Ca₂ZnP (space group #38) / r2SCAN / Ca-3d N(E_F) per eV per Ca atom: 0.26 / Zn-3d N(E_F) per eV per Zn atom: 0.004 / P-3p N(E_F) per eV per P atom: 0.032
SrPtCuAs₂ (space group #129) / r2SCAN / Sr-4d N(E_F) per eV per Sr atom: 0.14 / Pt-5d N(E_F) per eV per Pt atom: 0.25 / Cu-3d N(E_F) per eV per Cu atom: 0.11 / As-4s N(E_F) per eV per As atom: 0.023 / As-4p N(E_F) per eV per As atom: 0.31